DFT results

CsPtRbSe2 in Imm2, No. 44 was studied in r2SCAN+rVV10, where its conventional cell volume equals 302.6 Å³ and its number of formula units Z equals 2.
AmMo2O8Tl in P4/nnc, No. 126 was studied in DFT-r2SCAN, where its cell volume equals 378.7 Å³, its number of formula units Z equals 2 and its volume per atom equals 15.78 Å³.
AgCuGa2Ta4 in Pm, No. 6 was studied in PET-OMat-S (machine-learned potential), where its volume of the conventional unit cell (8 atoms) equals 135.6 Å³ and its volume per atom equals 16.95 Å³.
B4W3Zr in Pmm2, No. 25 was studied in DFT-PBEsol, where its volume of the conventional unit cell equals 86.99 Å³, its number of atoms in the cell equals 8 and its volume per atom equals 10.87 Å³.
Within DFT-r2SCAN, AgBaHfNaS4 in P-42c, No. 112 is found to have a volume of the unit cell of 412.6 Å³, a number of atoms in the cell of 16 and a volume per atom of 25.79 Å³.
Yb2O2S in P-3m1 was studied in SG4, where its cell volume equals 75.07 Å³ and its number of atoms in the cell equals 5.
Zn2ScO2N in P-3m1 was studied in HSE06+D3, where its unit-cell volume (6 atoms) equals 69.06 Å³.
Within AM05, Cs2Ba3Sr3 in R3m is found to have a cell volume (hexagonal axes) of 1377 Å³ and a number of formula units Z of 3.